HSE06+D3 predicts that Al2SiO4(OH)2 in Pnma has a volume of the unit cell (Z = 4) of 349.4 Å³. HSE06 gives NbIrSi (niobium iridium silicide) in Pnma, orthorhombic a volume of the unit cell of 175.5 Å³ and a number of atoms in the cell of 12.